{"compound": "YGaBr6", "space_group": "Fm-3m", "method": "SevenNet-0 (machine-learned potential)", "volume of the conventional unit cell (32 atoms) [Å³]": 1264, "volume per atom [Å³]": 39.49}
{"compound": "Sc6AsP2Se3", "space_group": "C2/m", "method": "r2SCAN meta-GGA", "volume of the conventional unit cell [Å³]": 477.8, "number of formula units Z": 2}
{"compound": "silicon disulfide", "space_group": "No. 14", "method": "PET-OMat-S+D3(BJ) (machine-learned potential)", "volume of the conventional unit cell [Å³]": 267.2, "number of formula units Z": 4}
{"compound": "Rb₂BiCuCl₆", "space_group": "No. 225", "method": "PET-OMat-S (machine-learned potential)", "volume of the conventional unit cell [Å³]": 1164, "number of atoms in the cell": 40, "volume per atom [Å³]": 29.09}
{"compound": "SrCoO₆I", "space_group": "No. 149", "method": "r2SCAN meta-GGA", "volume of the conventional unit cell [Å³]": 118.7, "number of formula units Z": 1}
{"compound": "Rb₄Sn₃Cl₁₀", "space_group": "No. 139", "method": "r²SCAN+rVV10", "volume of the conventional unit cell (34 atoms) [Å³]": 1154}
{"compound": "VCo₆Ge", "space_group": "No. 123", "method": "DFT (PBEsol)", "volume of the conventional unit cell [Å³]": 85.84, "number of formula units Z": 1}
{"compound": "Pd₂AgAs", "space_group": "No. 225", "method": "HSE06 hybrid DFT", "volume of the conventional unit cell [Å³]": 252.7, "number of formula units Z": 4}
{"compound": "Sc₂V₃O₈", "space_group": "No. 12", "method": "HSE06 hybrid DFT", "volume of the conventional unit cell (26 atoms) [Å³]": 281.8}
{"compound": "Mg₂TiS₄", "space_group": "No. 164", "method": "MACE-MPA-0 (machine-learned potential)", "volume of the conventional unit cell [Å³]": 299.9, "number of formula units Z": 2}
{"compound": "Al₃GaPNAs₂", "space_group": "No. 38", "method": "HISS", "volume of the conventional unit cell [Å³]": 297.4, "number of atoms in the cell": 16, "volume per atom [Å³]": 18.58}
{"compound": "alpha-titanium", "space_group": "No. 194", "method": "GFN1-xTB (tight binding)", "volume of the conventional unit cell [Å³]": 36.59, "number of atoms in the cell": 2}
{"compound": "Ta2AsP", "space_group": "Imm2", "method": "BLYP", "volume of the conventional unit cell [Å³]": 140.8, "number of formula units Z": 2, "volume per atom [Å³]": 17.60}
{"compound": "Cu₂MnTiO₆", "space_group": "No. 73", "method": "r²SCAN+U", "volume of the conventional unit cell (Z = 8) [Å³]": 811.2}
{"compound": "zirconium silicate", "space_group": "No. 125", "method": "SevenNet-0 (machine-learned potential)", "volume of the conventional unit cell (12 atoms) [Å³]": 120.3, "volume per atom [Å³]": 10.03}
{"compound": "BaSi2", "space_group": "P4332", "method": "r2SCAN meta-GGA", "volume of the conventional unit cell [Å³]": 306.2, "number of formula units Z": 4}